- Ga4HgSb4Te (R3m): HSE06+SOC undoped Seebeck coefficient (a, 300 K) -385 μV/K, undoped Seebeck coefficient (a, 600 K) -234 μV/K, undoped Seebeck coefficient (a, 900 K) -212 μV/K
- SnBiBS4 (P21), holes: r2SCAN+SOC Seebeck coefficient at 900 K (doping 1e+18 per cm³) 682 μV/K, Seebeck coefficient at 900 K (doping 1e+19 per cm³) 485 μV/K, Seebeck coefficient at 900 K (doping 1e+20 per cm³) 288 μV/K, Seebeck coefficient at 900 K (doping 1e+21 per cm³) 102 μV/K
- cubic barium difluoride (Fm-3m): r2SCAN meta-GGA density 4.90 g/cm³, energy above competing phases -848 meV/atom, cohesive energy 5.45 eV/atom; vs experiment: density = 4.89 g/cm³ (fluorite, single crystal), cohesive energy = 5.31 eV per atom (heats of formation)
- Mg2CaAs2 (P-3m1): HSE06 hybrid DFT computed smallest direct gap 2.440 eV
- FeZrSb (P63mc): r2SCAN meta-GGA nearest neighbours (Fe–Sb) 2.63 Å, nearest neighbours (Zr–Fe) 2.72 Å
- Pb3Na2S4 (C2/m): r2SCAN shifted to the HSE06 gap+SOC refractive index at long wavelengths 2.82, electronic permittivity 7.97, refractive index at 589 nm 3.50, birefringence at long wavelengths 0.355, birefringence at 589 nm 0.781, onset of direct absorption at 1 per μm 1.85 eV
- Pnma LaScO3(111)/Pnma BaCu2S2(001) stack: r2SCAN+rVV10 with HSE06 band edges valence offset (film less substrate) -2.12 eV, conduction offset (film less substrate) 1.68 eV
- Pd4YLaGe2 (P-6m2): r2SCAN meta-GGA nearest neighbours (Pd–Ge) 2.62 Å, nearest neighbours (Y–Pd) 2.92 Å, nearest neighbours (La–Pd) 3.09 Å
- MgZr4Zn5 (P4/mmm): r2SCAN meta-GGA nearest neighbours (Mg–Zn) 2.85 Å, nearest neighbours (Zr–Zn) 2.85 Å
- Pb2BiI (R-3m): CAM-B3LYP (remark: doubtful: it relaxed to a cell whose proportions differ from the given one's by over 8%) computed smallest direct gap 1.230 eV
- a-Si-Ti-Ba-Te-O (cation ratio Si:Ti:Ba:Te = 26:12:6:56): r2SCAN with HSE06's shift (remark: a learned potential made the glass) computed Tauc gap 3.675 eV, refractive index at 633 nm 1.974
- IF3 (iodine(III) fluoride) (Pnma): r2SCAN+rVV10 shear modulus 11.4 GPa, Young's modulus 29.5 GPa, Poisson ratio 0.30, density 4.67 g/cm³, hydrostatic bulk modulus 22.2 GPa, universal anisotropy index 3.3
- Mg2B24C (P-4n2): r2SCAN meta-GGA thermal pressure at 300 K (a) 2.3 MPa/K, thermal pressure at 300 K (b) 2.3 MPa/K, thermal pressure at 300 K (c) 3.0 MPa/K
- CuBiF6 (R-3): r2SCAN meta-GGA (remark: may be too low, without LO-TO splitting) highest phonon frequency 534 cm-1
- Ga4CoBa (Pmma): r2SCAN meta-GGA states at the Fermi level 0.41 per eV per atom
- AlNbTiC (P63mc): r2SCAN meta-GGA mean Bader basin volume (Ti) 10.0 Å³, mean Bader basin volume (Nb) 14.6 Å³, mean Bader basin volume (Al) 20.2 Å³, mean Bader basin volume (C) 11.9 Å³